DFT results

CdZn2In2O6 (R3m) was studied in SevenNet-0 (machine-learned potential), where its cell volume (hexagonal axes) equals 462.6 Å³, its number of formula units Z equals 3 and its volume per atom equals 14.02 Å³.

trigonal Ni2AgInSb (P3m1) was studied in WC, where its cell volume (5 atoms) equals 84.85 Å³.

Within r2SCAN+rVV10, Ba2Ga7Sn (P4mm) is found to have a cell volume of 232.6 Å³ and a number of atoms in the cell of 10.

rhombohedral CdInAlO4 (R3m) was studied in SevenNet-0+D3(BJ) (machine-learned potential), where its cell volume (hexagonal axes, 21 atoms) equals 262.3 Å³ and its volume per atom equals 12.49 Å³.

A15 Ti3Ir (Pm-3n) was studied in r2SCAN meta-GGA, where its cell volume (8 atoms) equals 125.1 Å³.

Within r2SCAN meta-GGA, monoclinic YHf5N6 (C2/m) is found to have a cell volume (24 atoms) of 287.8 Å³ and a volume per atom of 11.99 Å³.

rhombohedral Mo2GaC (R3m) was studied in SevenNet-0 (machine-learned potential), where its cell volume (hexagonal axes) equals 163.0 Å³, its number of atoms in the cell equals 12 and its volume per atom equals 13.58 Å³.

Within r2SCAN+U, triclinic ScV2O6 (P-1) is found to have a cell volume of 201.6 Å³ and a number of atoms in the cell of 18.